First-principles data

r2SCAN+rVV10 predicts that Na2ZnCl4 [I-4] has a cell volume (Z = 2) of 383.6 Å³.

LDA gives BaSrTi2O6 (BST50) [P4/mmm] (remark: doubtful: the cells may differ in a second way, such as a distortion that only some of them made, so their differences needn't come from the stated change) a cell volume (10 atoms) of 119.2 Å³.

PBE predicts that Si2CGe [R3m] has a cell volume V (hexagonal axes, 24 atoms) of 371.5 Å³.

r2SCAN+rVV10 gives Ir2SbAsTe2 [P21] a volume of the unit cell of 251.3 Å³ and a number of formula units Z of 2.

PBE gives Cu2O [Pn-3m] a unit-cell volume (Z = 2) of 79.98 Å³.

PBEsol gives Ga3Al2NSb4 [Imm2] a volume of the unit cell (Z = 2) of 482.1 Å³.

PBEsol predicts that Y2AlGaW2O12 [P-3] has a unit cell volume of 200.9 Å³, a number of formula units Z of 1 and a volume per atom of 11.16 Å³.

PBE+D3(BJ) gives Re2S3Se [Pm] a unit cell volume of 214.8 Å³ and a number of formula units Z of 2.

LDA gives zinc-blende scandium nitride [F-43m] a volume of the conventional unit cell (8 atoms) of 111.1 Å³ and a volume per atom of 13.89 Å³.

PBE predicts that Li3Sn [R-3m] has a unit-cell volume (hexagonal axes) of 433.0 Å³ and a number of formula units Z of 6.

PBE gives LTO La2NiO4 (remark: not the ground state) a conventional cell volume of 384.2 Å³ and a number of atoms in the cell of 28.

PBE predicts that InLiO [P4/mmm] has a unit-cell volume (Z = 1) of 41.52 Å³.

r2SCAN predicts that Nb2BS MAX phase has a conventional cell volume of 113.7 Å³ and a number of atoms in the cell of 8.

SevenNet-l3i5 (machine-learned potential) predicts that VCr2Mn [F-43m] has a cell volume of 187.6 Å³ and a number of formula units Z of 4.

r2SCAN predicts that RbNa2AgS2 [Pnnm] has a volume of the unit cell (12 atoms) of 338.8 Å³.

r2SCAN gives CdZnGe2O6 [C2/c] a volume of the unit cell (40 atoms) of 524.9 Å³.

PBEsol gives Ti4W [P21/m] a conventional cell volume of 162.5 Å³ and a number of atoms in the cell of 10.

PBEsol gives AgScOS [P3m1] a cell volume V (Z = 1) of 69.77 Å³.

r2SCAN+rVV10 predicts that Ag2ScCl7 [C2/m] has a unit cell volume (120 atoms) of 2944 Å³.

r2SCAN predicts that MgZnO2 [Pm] has a conventional cell volume of 141.8 Å³ and a number of formula units Z of 3.

vdW-DF-cx predicts that IrCo2Ag [P4/mmm] has a volume of the conventional unit cell (Z = 1) of 52.40 Å³ and a volume per atom of 13.10 Å³.

PBEsol predicts that Ta2S5 [I4/mmm] has a cell volume (Z = 2) of 465.1 Å³.

r2SCAN gives Sc5InSi2 [I4/mcm] a cell volume V (Z = 4) of 674.6 Å³ and a volume per atom of 21.08 Å³.

rSCAN predicts that SrAsH [P21/m] has a unit cell volume (6 atoms) of 134.3 Å³.